compound	symmetry	functional	frequency of the strongest IR mode [cm-1]	IR intensity of the most intense mode [km/mol]	total infrared absorption intensity [km/mol]	largest ω_LO among the polar modes [cm-1]	experiment
CaHfO3	Imma	r²SCAN	276	934	5492	743	-
AgIrF5	C2/c	r2SCAN and HSE06	553	492	1573	633	-
delafossite LuAgO2	R-3m	r²SCAN	304	1438	2317	639	-
Li4(BH4)(NH2)3	I213	r²SCAN	387	1036	4906	3496	-
CuNb2O6	P-1	r2SCAN and HSE06	514	3021	11133	932	-
LaFeIrO6	P312	r2SCAN+U and HSE06	439	4671	13457	724	-
27H-SiC	-	r²SCAN	800	1564	2587	978	SiC (phase not stated): zone-centre LO phonon 970 cm⁻¹ (infrared lattice spectrum)
MnAlSi	I4mm	r²SCAN	314	3101	4726	512	-